Ac2GeBr2 [P-3m1]
functional: HSE06
computed layer band gap: 0.99 eV

C20H12Ag2O4 [C2/c]
functional: HSE06
computed layer band gap: 3.80 eV

aluminium monosulfide (AlS) [C2/m]
functional: HSE06
computed layer band gap: 2.69 eV

ordered Mg0.25Cd0.75Br2 [R-3m]
functional: HSE06
computed layer band gap: 4.67 eV

Pb4AgO4Cl [P4/n]
functional: HSE06
computed layer band gap: 3.81 eV

strontium cobalt boride (SrCoB) [P4/nmm]
functional: r2SCAN+rVV10
computed layer band gap: 0.00 eV

copper manganese oxide (CuMn3O8) [R-3m]
functional: r2SCAN+U+rVV10
computed layer band gap: 0.00 eV
computed layer gap of one spin: 1.22 eV

Li2OsBr6 [P-31m]
functional: HSE06
computed layer band gap: 1.47 eV

Co(C10H8N2)(C2O4) [C2]
functional: r2SCAN+rVV10
computed layer band gap: 1.04 eV
computed layer least direct gap: 1.12 eV

C2H3AgN6O2 [P2_1/c]
functional: HSE06
computed layer band gap: 3.95 eV

nickelous chloride (NiCl2) [R-3m]
functional: HSE06
computed layer band gap: 4.22 eV

Mg2GeSe4 [I-42m]
functional: HSE06
computed layer band gap: 3.48 eV